Simulation summary

In the lab, LiI (Fm-3m) shows a density of 4016 kg/m³ and a cohesive energy of 130 kcal/mol (heat of vaporization). We ran DFT (PBE) on rock-salt LiI and found that its density is 4.07 g/cm³, its energy above competing phases is 39 meV/atom and its cohesive energy is 2.66 eV/atom.